DFT results

SiTe2 (P63/mmc) was studied in LDA (remark: doubtful: it includes the strain energy of another functional's geometry), where its ΔE vs. 1T structure equals 172.9 meV/atom.